DFT results

Compound & Space group & Theory & Remark & Result & observed \\
\hline
calcium zinc bismuth arsenide (Ca$_2$ZnBiAs) & P2$_1$/m, monoclinic & r2SCAN shifted to the HSE06 gap with spin–orbit coupling & - & refractive index at 589 nm (along b) 3.74; refractive index at 589 nm (perpendicular to the ab plane) 3.63; refractive index at 589 nm (along a) 4.43 & - \\
AlK$_2$P$_2$S$_7$ & C2/m, monoclinic & r2SCAN+rVV10 shifted to the HSE06 gap & - & refractive index at 589 nm (at 14° from a) 2.06; refractive index at 589 nm (at 34° from c) 2.25; refractive index at 589 nm (along b) 2.27 & - \\
BCCs & P6$_3$/mmc, hexagonal & DFT (LDA) & doubtful & refractive index at 589 nm 2.981; refractive index at 193 nm 2.495 & - \\
γ-GeSe & P63mc & r2SCAN+rVV10 shifted to the HSE06 gap & - & refractive index at 589 nm (across c) 4.27; refractive index at 589 nm (along c) 4.42 & GeSe (Pnma): refractive index = 4.25 (at 589 nm) \\
potassium rhodium neptunium sulfide (K$_3$Rh$_3$NpS$_8$) & R-3m, rhombohedral & r2SCAN shifted to the HSE06 gap & - & refractive index at 589 nm (across c) 3.16; refractive index at 589 nm (along c) 2.55 & - \\
C$_6$H$_4$F$_3$N & P2$_1$2$_1$2$_1$, orthorhombic & r2SCAN+rVV10 shifted to the HSE06 gap & - & refractive index at 589 nm (along a) 1.55; refractive index at 589 nm (along b) 1.76; refractive index at 589 nm (along c) 1.90 & - \\
barium platinate & P6$_3$cm, hexagonal & r2SCAN shifted to the HSE06 gap & - & refractive index at 589 nm (across c) 2.14; refractive index at 589 nm (along c) 2.46 & - \\
Mg2InNbO6 & R3 & r2SCAN shifted to the HSE06 gap & - & refractive index at 589 nm (across c) 2.06; refractive index at 589 nm (along c) 2.00 & - \\
ordered Cs$_{0.5}$Rb$_{0.5}$H & P4/mmm, tetragonal & r2SCAN+rVV10 shifted to the HSE06 gap & - & refractive index at 589 nm (across c) 1.72; refractive index at 589 nm (along c) 1.71 & - \\
C$_{18}$H$_{13}$BrN$_2$O$_2$ & Pc, monoclinic & r2SCAN+rVV10 shifted to the HSE06 gap & - & refractive index at 589 nm (at 40° from c) 1.81; refractive index at 589 nm (along b) 1.96; refractive index at 589 nm (at 44° from a) 2.49 & - \\
Cd$_2$P$_4$SiSn & I-4, tetragonal & r2SCAN shifted to the HSE06 gap & - & refractive index at 589 nm (across c) 3.65; refractive index at 589 nm (along c) 3.68 & - \\
Al$_8$FeMg$_3$O$_{36}$Si$_{10}$ & C2, monoclinic & r2SCAN+U shifted to the HSE06 gap & - & refractive index at 589 nm (along c) 1.53; refractive index at 589 nm (along a) 1.53; refractive index at 589 nm (along b) 1.54 & - \\